Calculated properties

When a 2D form of MoTe₄W (space group Cm, #8) (layer count 1) is calculated with r²SCAN+rVV10, the cleavage energy is 0.3 J/m². We ran PBE+D3(BJ) on a 2D form of HfSeTe (space group P3m1, #156) (5L) and found that its cleavage energy is 0.5 J/m². When a 2D form of BiC₂V (space group P3m1, #156) (2L) is calculated with vdW-DF-C09 (remark: doubtful), the cleavage energy is 0.5 J/m². When a 2D form of magnesium alanate (space group P-3m1, #164) (2L) is calculated with DFT (LDA), the cleavage energy is 0.4 J/m². We ran CHGNet 0.3.0+D3(BJ) (machine-learned potential) on a 2D form of S₃Se₄Sn₄Te (space group P3m1, #156) (layer count 1) and found that its cleavage energy is 0.4 J/m². When a 2D form of GaSeTeTl (space group R3m, #160) (layer count 1) is calculated with PBEsol+D3, the cleavage energy is 0.4 J/m². We ran r²SCAN+D3(BJ) on a 2D form of BiSbSeTe₂ (space group P2₁/m, #11) (layer count 1) and found that its cleavage energy is 0.3 J/m². When a 2D form of boron nitride (space group P-6m2, #187) (2L) is calculated with r²SCAN+rVV10, the cleavage energy is 0.4 J/m². When a 2D form of AlCdInS₄ (space group R3m, #160) (2L) is calculated with PBE+D3(BJ), the cleavage energy is 0.3 J/m². We ran PBE+D3(BJ) on a 2D form of 3R-tungsten disulfide (space group R3m, #160) (2L) and found that its cleavage energy is 0.6 J/m². We ran DFT (LDA) on a 2D form of O₃Pb₂Sn (space group P2₁/m, #11) (layer count 1) and found that its cleavage energy is 0.4 J/m². We ran CHGNet 0.3.0+D3(BJ) (machine-learned potential) on a sheet of BiSbTe3 (space group C2/m) (1 layer) and found that its cleavage energy is 0.4 J/m².